Computed values

cubic MoMnFe4 (space group #216) / DFT-r2SCAN / spontaneous magnetization 1.84 T / spin polarization P at the Fermi energy 3 %
tetragonal La2Ni4PdGa3 (space group #115) / DFT-r2SCAN / spontaneous magnetization 0.039 T / spin polarization P at the Fermi energy -4 %
cubic NiAlGe (space group #216), +0.8% uniaxial strain along [110] / DFT-r2SCAN / lowest zone-centre optic mode frequency (negative when imaginary) 207.6 1/cm
triclinic BiSb3P4S4 (space group #1) / vdW-DF-cx / harmonic average of the effective mass of holes over crystal directions 0.427 m_0